Calculated properties

According to DFT-LDA, SrRuO₃ (SRO) (I4/mcm, No. 140) has a total spin moment of 1.31 μB per formula unit.
At the r²SCAN level, Ga₃Si₂As₃ (R3m, No. 160) shows a total spin moment of 0.00 μB per formula unit.
At the r2SCAN+rVV10 level, Zr₂Ba₃Se₃S₄ (I4/mmm, No. 139) shows a total spin moment of 0.00 μB per formula unit.
According to r²SCAN, SnMn₂V (Fm3̄m, No. 225) (remark: doubtful) has a total spin moment of 4.74 μB per formula unit.
At the DFT-LDA level, PaPtSe (P4/nmm, No. 129) shows a total spin moment of 0.00 μB per formula unit.
According to DFT-LDA, TiNbO4 (P-4m2) (remark: another spin order may be lower) has a total spin moment of 0.67 μB per formula unit.
At the GGA-PBEsol level, Cr₄Ti₄CN₇ (Amm2, No. 38) (remark: doubtful; another spin order may be lower) shows a total spin moment of 8.89 μB per formula unit.
At the r²SCAN level, NiTa₄P₂ (Cmcm, No. 63) shows a total spin moment of 0.00 μB per formula unit.
According to r2SCAN+U, Ni₇Mg₂₄LiO₃₂ (P4/mmm, No. 123) has a total spin moment of 1.00 μB per formula unit.
At the r²SCAN level, NiCuSr₂N₂ (P2₁/m, No. 11) shows a total spin moment of 0.00 μB per formula unit.
According to r2SCAN+rVV10, CsSiTe₃ (Cc, No. 9) has a total spin moment of 0.00 μB per formula unit.
According to r²SCAN, Ti₂BaSe₅ (I4/mmm, No. 139) (remark: the magnetic order is undecided) has a total spin moment of 0.53 μB per formula unit.
According to r2SCAN+rVV10, VNbS₄ (Pbcm, No. 57) has a total spin moment of 0.00 μB per formula unit.
According to r²SCAN, TaMgYCaO₆ (Pc, No. 7) has a total spin moment of 0.00 μB per formula unit.
At the r²SCAN level, BiTiCa (P4/nmm, No. 129) shows a total spin moment of 0.00 μB per formula unit.
At the GGA-PBE level, Ga₄Co₄La₃ (Immm, No. 71) (remark: another spin order may be lower) shows a total spin moment of 3.87 μB per formula unit.
According to GGA-PBEsol, GaRu₄Zr₃ (P4/mmm, No. 123) has a total spin moment of 0.00 μB per formula unit.
At the r2SCAN+rVV10 level, AuLiI₄ (P2₁/c, No. 14) shows a total spin moment of 0.00 μB per formula unit.
At the HSE level, SnHg₂SiP₄ (I4̄, No. 82) shows a total spin moment of 0.00 μB per formula unit.
At the GGA-PBE level, Al₃Li₄F₁₃ (P4̄3m, No. 215) shows a total spin moment of 0.00 μB per formula unit.
At the HSE level, ZnCd₂HgAs₄ (P2₁, No. 4) shows a total spin moment of 0.00 μB per formula unit.
According to r²SCAN, AlTiSe₃ (Pnma, No. 62) (remark: other calculations of this phase find no net moment) has a total spin moment of 1.0 μB per formula unit.
At the r2SCAN+rVV10 level, AlHSe (Pbca, No. 61) shows a total spin moment of 0.00 μB per formula unit.
According to r²SCAN, Zn₃Ni₂La (P6/mmm, No. 191) has a total spin moment of 0.00 μB per formula unit.